* B2Na2O6Pb (space group R-3): r²SCAN cell volume V (hexagonal axes, 33 atoms) 374.2 Å³, volume per atom 11.34 Å³
* GaInN2 (space group R-3m): PBE+D3 cell volume V (hexagonal axes) 134.0 Å³, number of formula units Z 3
* Al5N2P3 (space group Imm2): HSE unit cell volume 314.0 Å³, number of formula units Z 2, volume per atom 15.70 Å³
* Ta3CN2 (space group Ima2): r²SCAN cell volume 278.9 Å³, number of atoms in the cell 24
* Sr2Se3 (space group P-1): r2SCAN+D3(BJ) unit cell volume (5 atoms) 148.3 Å³
* Fe3MoO6 (space group Cm): r2SCAN+U unit cell volume (20 atoms) 233.2 Å³, volume per atom 11.66 Å³
* CdO2Zn (space group Pmc2_1): r²SCAN conventional cell volume 217.9 Å³, number of formula units Z 4, volume per atom 13.62 Å³
* HfNb2O8Zr (space group Pmm2): PBE+D3(BJ) unit-cell volume (12 atoms) 129.9 Å³
* ScPd5Si (space group P4/mmm): GGA-PBEsol cell volume (Z = 1) 106.1 Å³
* Ga2InN8Ta3 (space group R-3m): r2SCANh unit-cell volume (hexagonal axes, Z = 3) 498.1 Å³
* FeSeTe (space group Pmn2_1): r²SCAN conventional cell volume (6 atoms) 112.9 Å³
* CsNb2O16Sc3W2 (space group P2/c): HSE volume of the conventional unit cell (48 atoms) 619.2 Å³
* Pb2ThGe2O8 (space group C2/m): r2SCAN+rVV10 unit-cell volume (26 atoms) 378.0 Å³
* Ba3O12Ta4 (space group Im-3m): r²SCAN unit cell volume 529.3 Å³, number of atoms in the cell 38
* GeSe6SiSn2 (space group P2_1): rVV10 conventional cell volume 565.0 Å³, number of formula units Z 2
* Ag2GaInZn2 (space group Pm): BEEF-vdW conventional cell volume 115.4 Å³, number of formula units Z 1
* AgPtTi6 (space group Pm-3): PET-OMAD-S (machine-learned potential) cell volume V (8 atoms) 126.5 Å³
* AlAu (space group P6_3/mmc): DFT-LDA unit cell volume 71.25 Å³, number of atoms in the cell 4
* MnNi4Sb3Y2 (space group P-4m2): GGA-PBEsol unit cell volume 176.3 Å³, number of atoms in the cell 10
* P2SnSr2 (space group Cmc2_1): PET-OMat-S (machine-learned potential) unit cell volume (Z = 4) 561.8 Å³
* Cd3Zn3S2Te4 (space group Pm): PET-OMAD-S (machine-learned potential) unit-cell volume 332.3 Å³, number of atoms in the cell 12
* CdGeO5Sr2 (space group Pmm2): r²SCAN cell volume V (Z = 1) 138.5 Å³
* Ba3Lu2O6 (space group I4/mmm): HSE conventional cell volume (22 atoms) 396.7 Å³
* Mg3ZnV2O8 (space group R-3m): r²SCAN unit cell volume (hexagonal axes) 435.3 Å³, number of atoms in the cell 42